[PET-MAD-S 1.6 (machine-learned potential)] cubic Zn6Ru in #225: unit cell volume (28 atoms) = 416.8 Å³, volume per atom = 14.89 Å³